[r²SCAN+rVV10] MoSi2 (001) (I4/mmm)/CaO2 (001) (I4/mmm) (remark: this method failed a lab check: work of separation): work of separation = 4.59 J/m²
[vdW-DF3-opt1] NbWMoSe6 (P3m1, no. 156): energy of formation = -0.7 eV/atom
[PBE0] corundum-type Cr2O3, at the r2SCAN+U geometry: computed band gap = 5.3 eV; vs measured: band gap = 3.3 eV (crystalline)
[r²SCAN+rVV10] BaAl2Se4 (P4/nbm, no. 125): electrons per atom (filled shells, Ba 5p) = 6.0, band centre from the valence band top (filled shells, Ba 5p) = -11.98 eV, electrons per atom (filled shells, Al 3p) = 1.7, electrons per atom (filled shells, Se 4p) = 4.8, band centre from the valence band top (filled shells, Se 4p) = -1.56 eV
[r²SCAN] Ti on top of CdZnTe2 (110): interface energy = 0.215 J/m²
[HSE06 + SOC] Bi3InTa4O16 (P1, no. 1), n-type carriers: Seebeck coefficient at 300 K (doping 1e+18 per cm³) = -631 μV/K, Seebeck coefficient at 300 K (doping 1e+19 per cm³) = -433 μV/K, Seebeck coefficient at 300 K (doping 1e+20 per cm³) = -239 μV/K, Seebeck coefficient at 300 K (doping 1e+21 per cm³) = -68 μV/K
[HSE06] zircon-type HfSiO4, F_O-N_O (remark: the host may rearrange around F_O–N_O(-2); shallow levels aren't counted): lowest stable charge = -2 e
[r²SCAN+U] BaMn2O(PO4)2 (C2, no. 5), temperature: 300 K: median speed (heat carriers along the worst direction) = 1.4 km/s, median lifetime (heat carriers along the worst direction) = 6.9 ps
[r²SCAN] YAg4 (I4/m, no. 87): field gradient Vzz (Y) = -3.64 ×10²¹ V/m², field gradient's asymmetry (Y) = 0.00, field gradient Vzz (Ag) = -4.83 ×10²¹ V/m², field gradient's asymmetry (Ag) = 0.30
[r²SCAN] PdIn4 (I4/mmm, no. 139): interband ε2 (3 eV) = 6.3, interband ε2 (5 eV) = 3.9
[r²SCAN+U] FrGdW2O8 (C2/c): sizes of spin moments (with spin-orbit coupling, Gd) = 6.85 μB
[r²SCAN] Ba2Zn3Ga4Al (P-4m2, no. 115) (remark: metallic, and in good metals electrons carry most of the heat): bulk over shear modulus = 1.48, longitudinal sound speed = 4.19 km/s, transverse sound speed = 2.50 km/s, mean sound speed = 2.76 km/s, Debye temperature = 294 K, minimum lattice thermal conductivity = 0.65 W/(m K)
[PBEsol] Ir3SiO8 (Immm): volume = 10 Å³/atom
[r²SCAN with HSE06 band edges] CdPtGeO5 (C2/c, no. 15), V_O, frac. coords [0.11, 0.21, 0.62], Wyckoff symbol 8f (remark: further charges may be stable): emission width at 300 K (hole capture at charge -1) = 0.39 eV
[r²SCAN+rVV10] Cs3Y2ScSe6 (C2/m, no. 12): electron mass (at 3° from the normal to the ab plane) = 0.65 m_e, electron mass (across that direction) = 0.49 m_e
[TM] YRh2B2C (I4/mmm, no. 139), pressurized to 10 GPa: volume = 12 Å³/atom
[r²SCAN+rVV10] TiN (100) (Fm-3m)/Se (10-10) (P3121) (remark: this method failed a lab check: work of separation): work of separation = 0.977 J/m²
[r²SCAN] Ni3InSnSe2 (R-3m): elastic constant (C11) = 121 GPa, elastic constant (C12) = 55.1 GPa, elastic constant (C13) = 57.7 GPa, elastic constant (C33) = 161 GPa, elastic constant (C44) = 45.2 GPa, elastic constant (C14) = -12.7 GPa
[r²SCAN+rVV10] ScAs3S6 (P21/m): shear modulus = 15.8 GPa, Young's modulus = 40.2 GPa, Poisson ratio = 0.27, density = 3.57 g/cm³, hydrostatic bulk modulus = 23.1 GPa, universal anisotropy index = 4.1
[r²SCAN+rVV10] amorphous Bi61Zr31Ba8 oxide (remark: a learned potential made the glass; the cells have voids; this method failed its lab check; its conductivities tend to be low): thermal diffusivity at 300 K = 0.262 mm²/s
[r²SCAN+rVV10 with HSE06 band edges] Pnma NiGe(001) on I41/a CaZnF4(001) (remark: this method failed a lab check: a barrier's change between two metals on one substrate): electron barrier = 1.61 eV, hole barrier = 6.21 eV
[r²SCAN] LaRh2Zn3 (P6/mmm, no. 191): electrons per atom (filled shells, La 5d) = 2.4, band centre from the Fermi level (filled shells, La 5d) = -2.53 eV, electrons per atom (filled shells, La 4f) = 0.2, band centre from the Fermi level (filled shells, La 4f) = -1.88 eV, electrons per atom (filled shells, Rh 4d) = 8.7, band centre from the Fermi level (filled shells, Rh 4d) = -2.12 eV
[r²SCAN+rVV10] BiSc(BO3)2 (R-3, no. 148): energy of formation = -2.7 eV/atom
[r²SCAN+rVV10] BN (110) (F-43m)/SrBi2O4 (100) (C2/m): work of separation = 0.646 J/m², shortest distance across = 1.54 Å, interface dipole = 2.29 eV
[r²SCAN] NaTiSn(PO4)3 (R3c, no. 161): mean Bader basin volume (Na) = 9.4 Å³, mean Bader basin volume (Ti) = 6.9 Å³, mean Bader basin volume (Sn) = 9.2 Å³, mean Bader basin volume (P) = 2.8 Å³, mean Bader basin volume (O) = 16.4 Å³
[HSE06] Ba3Rh2MoO9 (P63/mmc): electronic permittivity = 6.06, refractive index = 2.46, birefringence = 0.152, reflectance below the gap = 0.178, electronic polarisability = 30.4 Å³ per formula unit
[r²SCAN] Fe3Ni12Pt (P4/mmm, no. 123): plasma frequency = 5.53 eV, rms Fermi velocity = 4.28 ×10⁵ m/s, resistivity times mean free path = 9.91 ×10⁻¹⁶ Ω m², lowest plasma frequency = 5.35 eV, highest plasma frequency = 5.62 eV, resistivity times mean free path along best axis = 9.08 ×10⁻¹⁶ Ω m²
[r²SCAN] SrCaPdO3 (C2/m): field gradient Vzz (Sr) = 0.63 ×10²¹ V/m², field gradient's asymmetry (Sr) = 0.22, quadrupole coupling size (Sr) = 4.63 MHz, highest NQR line (Sr) = 0.769 MHz, field gradient Vzz (Ca) = -2.38 ×10²¹ V/m², field gradient's asymmetry (Ca) = 0.14
[r²SCAN + SOC] Ni3Zn (Pm-3m, no. 221): orbital moments (spins along a, Ni) = 0.034 μB
[r²SCAN] MgHfZnSn (Pmmm) (remark: metallic, and in good metals electrons carry most of the heat): bulk over shear modulus = 1.60, longitudinal sound speed = 4.41 km/s, transverse sound speed = 2.58 km/s, mean sound speed = 2.86 km/s, Debye temperature = 317 K, minimum lattice thermal conductivity = 0.74 W/(m K)
[r²SCAN+rVV10] Rb2PdBr5 (P4/mmm, no. 123): energy of formation = -1.2 eV/atom
[mBJ] MgZnMo2O8 (P2, no. 3) (remark: doubtful: the differences between the cells may be largely numerical noise or rounding): hole mass (harmonic mean over directions) = 2.808 m_e